AgPt<sub>6</sub>Rh (#123) | DFT (r2SCAN) | real part of the dielectric function at 633 nm: -21 | ε<sub>2</sub> at 633 nm: 25
MgRh2Cu (C2/m) | DFT (r2SCAN) | real part of the dielectric function at 633 nm: -9.4 | ε<sub>2</sub> at 633 nm: 20
Ti2CrSi6 (C222) | DFT (r2SCAN) | real part of the dielectric function at 633 nm: 17 | ε<sub>2</sub> at 633 nm: 21
Mn<sub>3</sub>Ge (#59) | DFT (r2SCAN) | real part of the dielectric function at 633 nm: 3.8 | ε<sub>2</sub> at 633 nm: 20
AlAuLu (#189) | DFT (r2SCAN) | real part of the dielectric function at 633 nm: -2.1 | ε<sub>2</sub> at 633 nm: 21
Zn<sub>6</sub>NbHf (#123) | DFT (r2SCAN) | real part of the dielectric function at 633 nm: -0.28 | ε<sub>2</sub> at 633 nm: 12
HoReB4 (Pbam) | DFT (r2SCAN) | real part of the dielectric function at 633 nm: 7.9 | ε<sub>2</sub> at 633 nm: 16
AuMnLa<sub>2</sub>C (#123) | DFT (r2SCAN) | real part of the dielectric function at 633 nm: -0.79 | ε<sub>2</sub> at 633 nm: 14